First-principles data

Task: estimate the phonons at Γ and the response to a field (r2SCAN) result for germanium diphosphide (Pmc2_1) (temperature: 300, bands: hse06, carriers: holes, doping: 19).
Answer: static permittivity, as AMSET was given it 8.6 and polar phonon's effective energy 36 meV